Computed values

According to PBEsol, trititanium aluminide (Ti3Al) (space group Pmmn, no. 59) has a lowest zone-center optical phonon frequency (negative if imaginary) of 126.4 cm⁻¹, a coefficient of linear expansion at 300 K averaged over the three principal axes of 8.354 10⁻⁶/K, a mean Gruneisen parameter ⟨γ⟩ (300 K) of 1.270, an isobaric heat capacity C_p at T = 300 K of 94.16 J/(mol K) and a S at 298.15 K of 106.92 J/(mol K). When Ti3Al (D0_19, P63/mmc) is measured, the linear thermal expansion coefficient is 12 10⁻⁶/K.